Computed values

crystal, space group, theory, bulk modulus K [GPa]
HoH2 (holmium dihydride), Fm-3m, r2SCAN meta-GGA, 91
Sr5Si6, Cmmm, r2SCAN meta-GGA, 50